First-principles data

Pd2AuIn (space group P4/mmm) was studied in r²SCAN+rVV10, where its unit-cell volume equals 65.45 Å³ and its number of formula units Z equals 1.
Within DFT (r2SCAN), Zr₃Ti₃Ge₂P (space group #189) is found to have a volume of the unit cell of 157.8 Å³ and a number of atoms in the cell of 9.
Ga₂Al (space group #123) was studied in GAM (remark: doubtful: it relaxed to a cell whose proportions differ from the given one's by over 8%), where its unit cell volume equals 55.03 Å³, its number of atoms in the cell equals 3 and its volume per atom equals 18.34 Å³.
Within DFT (r2SCAN), RbIn4 (space group I4/mmm) is found to have a volume of the conventional unit cell (10 atoms) of 309.8 Å³ and a volume per atom of 30.98 Å³.
Within DFT (LDA), Mo2NiSi2 (space group P4/mbm) is found to have a volume of the conventional unit cell (Z = 2) of 129.4 Å³.
alpha-PbO2-type germanium(IV) oxide was studied in DFT-PBEsol, where its unit cell volume equals 110.8 Å³ and its number of atoms in the cell equals 12.
Within DFT (r2SCAN), MgPd6Pt2 (space group P42/mnm) is found to have a cell volume (18 atoms) of 270.5 Å³ and a volume per atom of 15.03 Å³.
Within EAM (force field), TiAl₂ (space group #63) (remark: doubtful: it relaxed to a cell whose proportions differ from the given one's by over 8%) is found to have a cell volume V (Z = 4) of 206.2 Å³ and a volume per atom of 17.18 Å³.
Within DFT-PBEsol, Sc₂NbB₆ (space group #191) is found to have a unit cell volume of 84.81 Å³ and a number of atoms in the cell of 9.
Within r²SCAN+rVV10, In₄PbBi₂Te (space group #99) is found to have a volume of the unit cell (8 atoms) of 241.8 Å³.
Within DFT (r2SCAN), HfGe2 (space group Fddd) is found to have a cell volume (Z = 8) of 422.3 Å³.
Within hybrid DFT (HSE06), ZrSiP₂ (space group #6) is found to have a conventional cell volume of 66.75 Å³ and a number of atoms in the cell of 4.
HfZr₃CN₃ (space group #221) was studied in DFT (r2SCAN), where its unit cell volume (8 atoms) equals 97.44 Å³.
Cd₃SeTe₂ (space group #139) was studied in PET-OMAD-S (machine-learned potential), where its volume of the conventional unit cell (Z = 2) equals 307.1 Å³.
CaYPd₄Zn₂ (space group #187) was studied in MACE-MPA-0 (machine-learned potential), where its cell volume (Z = 1) equals 155.5 Å³ and its volume per atom equals 19.44 Å³.
Zn₄Se₃Te (space group #8) was studied in PET-MAD-S 1.6 (machine-learned potential), where its volume of the unit cell equals 387.0 Å³ and its number of atoms in the cell equals 16.
Ge₃N₄ (trigermanium tetranitride) (space group #220) was studied in DFT-PBEsol, where its cell volume V (28 atoms) equals 319.7 Å³.
MoAs₂ (molybdenum diarsenide) (space group #36) was studied in PET-OMat-S (machine-learned potential), where its unit cell volume equals 207.0 Å³, its number of atoms in the cell equals 12 and its volume per atom equals 17.25 Å³.
Bi (space group C2/m) was studied in DFT-PBE, where its unit cell volume equals 138.8 Å³ and its number of atoms in the cell equals 4.
Within MACE-MPA-0 (machine-learned potential), NaTaO3 (space group R3c) is found to have a conventional cell volume (hexagonal axes, Z = 6) of 367.6 Å³.
La₄Ge₂Sb (space group #122) was studied in DFT (r2SCAN), where its unit cell volume equals 860.7 Å³ and its number of formula units Z equals 4.
InAg₇O₄ (space group #12) was studied in DFT-PBEsol, where its unit cell volume equals 423.9 Å³ and its number of formula units Z equals 2.
Within DFT (r2SCAN), Ba2AuF6 (space group Cmce) is found to have a volume of the conventional unit cell (Z = 4) of 609.8 Å³ and a volume per atom of 16.94 Å³.
In₂Al₅P₃As₄ (space group #160) was studied in LC-ωPBE, where its volume of the unit cell (hexagonal axes) equals 943.8 Å³, its number of formula units Z equals 3 and its volume per atom equals 22.47 Å³.